Computed values

Compound & Symmetry & Case & Theory & Remark & Result \\
\hline
AgBO$_{2}$ & No. 122 & at 600 K & r2SCAN & - & κ$_{ph}$ ∥ a 4.4 W m-1 K-1; lattice thermal conductivity κ$_{l}$ in the b direction 4.4 W m-1 K-1; lattice thermal conductivity along the c axis 4.4 W m-1 K-1 \\
Ba$_{2}$ZnS$_{3}$ & No. 62 & at 600 K & r2SCAN+rVV10 & - & κ$_{ph}$ ∥ a 1.1 W m-1 K-1; lattice thermal conductivity κ$_{l}$ in the b direction 1.3 W m-1 K-1; lattice thermal conductivity along the c axis 1.0 W m-1 K-1 \\
orthorhombic Sr2Si & Pnma & at 300 K & r2SCAN & - & κ$_{ph}$ 1.5 W m-1 K-1; isotopically pure κ$_{ph}$ 1.5 W m-1 K-1; lattice thermal conductivity of a polycrystal with 100 nm grains 1.2 W m-1 K-1; thermal diffusivity α (lattice only) 1.3 mm²/s; volumetric heat capacity at constant volume 1.20 MJ/(m³ K); heat-capacity-weighted anharmonic phonon linewidth as a percentage of frequency 2.2 \\
MgTa2S4 & Imm2 & at 300 K & r2SCAN & - & κ$_{ph}$ 15 W m-1 K-1; isotopically pure κ$_{ph}$ 15 W m-1 K-1; lattice thermal conductivity of a polycrystal with 100 nm grains 8.4 W m-1 K-1; thermal diffusivity α (lattice only) 7.8 mm²/s; volumetric heat capacity at constant volume 1.98 MJ/(m³ K); heat-capacity-weighted anharmonic phonon linewidth as a percentage of frequency 1.2 \\
KMgSb & No. 129 & at 600 K & r2SCAN+rVV10 & - & κ$_{ph}$ ∥ a 2.5 W m-1 K-1; lattice thermal conductivity κ$_{l}$ in the b direction 2.5 W m-1 K-1; lattice thermal conductivity along the c axis 0.90 W m-1 K-1 \\
Ba$_{5}$Zn$_{2}$(BO$_{3}$)$_{4}$F$_{2}$ & No. 15 & at 300 K & r2SCAN & - & κ$_{ph}$ ∥ a 1.3 W m-1 K-1; lattice thermal conductivity κ$_{l}$ in the b direction 1.0 W m-1 K-1; lattice thermal conductivity along the c axis 0.95 W m-1 K-1 \\
Sr2AgAuO4 & C2/m & at 600 K & r2SCAN & - & κ$_{ph}$ 2.9 W m-1 K-1; isotopically pure κ$_{ph}$ 2.9 W m-1 K-1; lattice thermal conductivity of a polycrystal with 100 nm grains 2.3 W m-1 K-1; thermal diffusivity α (lattice only) 1.1 mm²/s; volumetric heat capacity at constant volume 2.54 MJ/(m³ K); heat-capacity-weighted anharmonic phonon linewidth as a percentage of frequency 5.0 \\
LiInW$_{2}$O$_{8}$ & No. 15 & at 600 K & r2SCAN & - & κ$_{ph}$ ∥ a 2.0 W m-1 K-1; lattice thermal conductivity κ$_{l}$ in the b direction 1.5 W m-1 K-1; lattice thermal conductivity along the c axis 2.9 W m-1 K-1 \\
D019 Ti$_{3}$In & No. 194 & at 600 K & r2SCAN & metallic, and in good metals electrons carry most of the heat; by r2SCAN, their part is 10 W/(m K) at 300 K; the lattice part leaves out scattering by electrons, so may be too high & κ$_{ph}$ 4.5 W m-1 K-1; isotopically pure κ$_{ph}$ 4.6 W m-1 K-1; lattice thermal conductivity of a polycrystal with 100 nm grains 3.7 W m-1 K-1; thermal diffusivity α (lattice only) 2.0 mm²/s; volumetric heat capacity at constant volume 2.27 MJ/(m³ K); heat-capacity-weighted anharmonic phonon linewidth as a percentage of frequency 1.5 \\
Ba2AuSe & Pmmn & at 300 K & r2SCAN+rVV10 & metallic, and in good metals electrons carry most of the heat; the lattice part leaves out scattering by electrons, so may be too high & κ$_{ph}$ 2.5 W m-1 K-1; isotopically pure κ$_{ph}$ 2.5 W m-1 K-1; lattice thermal conductivity of a polycrystal with 100 nm grains 2.0 W m-1 K-1; thermal diffusivity α (lattice only) 2.2 mm²/s; volumetric heat capacity at constant volume 1.13 MJ/(m³ K); heat-capacity-weighted anharmonic phonon linewidth as a percentage of frequency 1.6 \\
M-type GdTaO$_{4}$ & No. 15 & at 300 K & r2SCAN & - & κ$_{ph}$ ∥ a 6.2 W m-1 K-1; lattice thermal conductivity κ$_{l}$ in the b direction 4.3 W m-1 K-1; lattice thermal conductivity along the c axis 6.3 W m-1 K-1 \\
InGaVF$_{6}$ & No. 149 & at 300 K & r2SCAN+U & - & κ$_{ph}$ 1.0 W m-1 K-1; isotopically pure κ$_{ph}$ 1.0 W m-1 K-1; lattice thermal conductivity of a polycrystal with 100 nm grains 0.99 W m-1 K-1; thermal diffusivity α (lattice only) 0.48 mm²/s; volumetric heat capacity at constant volume 2.17 MJ/(m³ K); heat-capacity-weighted anharmonic phonon linewidth as a percentage of frequency 4.8 \\
La$_{2}$CrO$_{2}$Se$_{2}$ & No. 2 & at 600 K & r2SCAN & - & κ$_{ph}$ 1.6 W m-1 K-1; isotopically pure κ$_{ph}$ 1.6 W m-1 K-1; lattice thermal conductivity of a polycrystal with 100 nm grains 1.4 W m-1 K-1; thermal diffusivity α (lattice only) 0.82 mm²/s; volumetric heat capacity at constant volume 2.00 MJ/(m³ K); heat-capacity-weighted anharmonic phonon linewidth as a percentage of frequency 5.2 \\
Mg$_{3}$Ta$_{6}$O$_{11}$ & No. 164 & at 600 K & r2SCAN & - & κ$_{ph}$ 7.5 W m-1 K-1; isotopically pure κ$_{ph}$ 7.5 W m-1 K-1; lattice thermal conductivity of a polycrystal with 100 nm grains 4.3 W m-1 K-1; thermal diffusivity α (lattice only) 2.3 mm²/s; volumetric heat capacity at constant volume 3.27 MJ/(m³ K); heat-capacity-weighted anharmonic phonon linewidth as a percentage of frequency 2.1 \\
SnTaO3 & C2 & at 600 K & r2SCAN & - & κ$_{ph}$ ∥ a 2.0 W m-1 K-1; lattice thermal conductivity κ$_{l}$ in the b direction 2.0 W m-1 K-1; lattice thermal conductivity along the c axis 1.3 W m-1 K-1 \\
Ag$_{2}$ZnSiSe$_{4}$ & No. 82 & at 300 K & r2SCAN & - & κ$_{ph}$ 0.56 W m-1 K-1; isotopically pure κ$_{ph}$ 0.56 W m-1 K-1; lattice thermal conductivity of a polycrystal with 100 nm grains 0.50 W m-1 K-1; thermal diffusivity α (lattice only) 0.35 mm²/s; volumetric heat capacity at constant volume 1.61 MJ/(m³ K); heat-capacity-weighted anharmonic phonon linewidth as a percentage of frequency 5.4 \\
MgTiRhGa & No. 216 & at 300 K & r2SCAN & - & κ$_{ph}$ 9.5 W m-1 K-1; isotopically pure κ$_{ph}$ 9.6 W m-1 K-1; lattice thermal conductivity of a polycrystal with 100 nm grains 7.3 W m-1 K-1; thermal diffusivity α (lattice only) 3.7 mm²/s; volumetric heat capacity at constant volume 2.53 MJ/(m³ K); heat-capacity-weighted anharmonic phonon linewidth as a percentage of frequency 1.2 \\
tetradymite Bi$_{2}$Te$_{2}$S & - & at 300 K & r2SCAN+rVV10 & - & κ$_{ph}$ 2.1 W m-1 K-1; isotopically pure κ$_{ph}$ 2.1 W m-1 K-1; lattice thermal conductivity of a polycrystal with 100 nm grains 1.4 W m-1 K-1; thermal diffusivity α (lattice only) 1.6 mm²/s; volumetric heat capacity at constant volume 1.27 MJ/(m³ K); heat-capacity-weighted anharmonic phonon linewidth as a percentage of frequency 2.8 \\
CaCrO$_{4}$ & No. 141 & at 600 K & r2SCAN & - & κ$_{ph}$ ∥ a 2.2 W m-1 K-1; lattice thermal conductivity κ$_{l}$ in the b direction 2.2 W m-1 K-1; lattice thermal conductivity along the c axis 3.2 W m-1 K-1 \\
Pr$_{3}$Si$_{2}$O$_{7}$Cl$_{3}$ & No. 4 & at 600 K & r2SCAN & - & κ$_{ph}$ ∥ a 1.1 W m-1 K-1; lattice thermal conductivity κ$_{l}$ in the b direction 0.82 W m-1 K-1; lattice thermal conductivity along the c axis 1.0 W m-1 K-1 \\
Ca$_{3}$P$_{2}$ & No. 12 & at 300 K & r2SCAN+rVV10 & - & κ$_{ph}$ 2.8 W m-1 K-1; isotopically pure κ$_{ph}$ 2.8 W m-1 K-1; lattice thermal conductivity of a polycrystal with 100 nm grains 2.0 W m-1 K-1; thermal diffusivity α (lattice only) 2.0 mm²/s; volumetric heat capacity at constant volume 1.42 MJ/(m³ K); heat-capacity-weighted anharmonic phonon linewidth as a percentage of frequency 2.7 \\
LiErO2 & P21/c & at 300 K & r2SCAN & - & κ$_{ph}$ 5.7 W m-1 K-1; isotopically pure κ$_{ph}$ 5.7 W m-1 K-1; lattice thermal conductivity of a polycrystal with 100 nm grains 3.8 W m-1 K-1; thermal diffusivity α (lattice only) 2.2 mm²/s; volumetric heat capacity at constant volume 2.63 MJ/(m³ K); heat-capacity-weighted anharmonic phonon linewidth as a percentage of frequency 2.9 \\
Ti$_{3}$SeCl$_{7}$ & No. 143 & at 600 K & r2SCAN+U+rVV10 & - & κ$_{ph}$ 1.5 W m-1 K-1; isotopically pure κ$_{ph}$ 1.5 W m-1 K-1; lattice thermal conductivity of a polycrystal with 100 nm grains 1.3 W m-1 K-1; thermal diffusivity α (lattice only) 0.89 mm²/s; volumetric heat capacity at constant volume 1.71 MJ/(m³ K); heat-capacity-weighted anharmonic phonon linewidth as a percentage of frequency 4.2 \\
CuPtGaO$_{4}$ & No. 74 & at 600 K & r2SCAN & - & κ$_{ph}$ 3.5 W m-1 K-1; isotopically pure κ$_{ph}$ 3.5 W m-1 K-1; lattice thermal conductivity of a polycrystal with 100 nm grains 2.7 W m-1 K-1; thermal diffusivity α (lattice only) 1.0 mm²/s; volumetric heat capacity at constant volume 3.49 MJ/(m³ K); heat-capacity-weighted anharmonic phonon linewidth as a percentage of frequency 5.7 \\
Ca$_{3}$LaRhO$_{6}$ & No. 167 & at 300 K & r2SCAN & - & κ$_{ph}$ ∥ a 1.7 W m-1 K-1; lattice thermal conductivity κ$_{l}$ in the b direction 1.7 W m-1 K-1; lattice thermal conductivity along the c axis 2.8 W m-1 K-1 \\
NbOBr2 & C2 & at 300 K & r2SCAN+rVV10 & - & κ$_{ph}$ ∥ a 1.5 W m-1 K-1; lattice thermal conductivity κ$_{l}$ in the b direction 13 W m-1 K-1; lattice thermal conductivity along the c axis 10 W m-1 K-1 \\
Na$_{2}$CuP & No. 63 & at 300 K & r2SCAN & - & κ$_{ph}$ 3.0 W m-1 K-1; isotopically pure κ$_{ph}$ 3.1 W m-1 K-1; lattice thermal conductivity of a polycrystal with 100 nm grains 2.6 W m-1 K-1; thermal diffusivity α (lattice only) 1.5 mm²/s; volumetric heat capacity at constant volume 2.00 MJ/(m³ K); heat-capacity-weighted anharmonic phonon linewidth as a percentage of frequency 2.6 \\
Co2(TeO3)F2 & Pnma & at 600 K & r2SCAN+U & - & κ$_{ph}$ ∥ a 2.0 W m-1 K-1; lattice thermal conductivity κ$_{l}$ in the b direction 3.1 W m-1 K-1; lattice thermal conductivity along the c axis 1.8 W m-1 K-1 \\
Li$_{2}$MnSnS$_{4}$ & No. 7 & at 300 K & r2SCAN & - & κ$_{ph}$ 6.8 W m-1 K-1; isotopically pure κ$_{ph}$ 6.9 W m-1 K-1; lattice thermal conductivity of a polycrystal with 100 nm grains 3.5 W m-1 K-1; thermal diffusivity α (lattice only) 4.1 mm²/s; volumetric heat capacity at constant volume 1.66 MJ/(m³ K); heat-capacity-weighted anharmonic phonon linewidth as a percentage of frequency 1.3 \\
CuAl$_{2}$O$_{4}$ & No. 8 & at 300 K & r2SCAN & - & κ$_{ph}$ 4.1 W m-1 K-1; isotopically pure κ$_{ph}$ 4.1 W m-1 K-1; lattice thermal conductivity of a polycrystal with 100 nm grains 3.2 W m-1 K-1; thermal diffusivity α (lattice only) 1.3 mm²/s; volumetric heat capacity at constant volume 3.09 MJ/(m³ K); heat-capacity-weighted anharmonic phonon linewidth as a percentage of frequency 1.9 \\
MnFeS2 & P-4m2 & at 300 K & r2SCAN+rVV10 & - & κ$_{ph}$ 11 W m-1 K-1; isotopically pure κ$_{ph}$ 11 W m-1 K-1; lattice thermal conductivity of a polycrystal with 100 nm grains 6.4 W m-1 K-1; thermal diffusivity α (lattice only) 5.3 mm²/s; volumetric heat capacity at constant volume 1.98 MJ/(m³ K); heat-capacity-weighted anharmonic phonon linewidth as a percentage of frequency 1.5 \\
BiGaAlSe4 & P4/nnc & at 600 K & r2SCAN+rVV10 & - & κ$_{ph}$ ∥ a 1.2 W m-1 K-1; lattice thermal conductivity κ$_{l}$ in the b direction 1.2 W m-1 K-1; lattice thermal conductivity along the c axis 2.3 W m-1 K-1 \\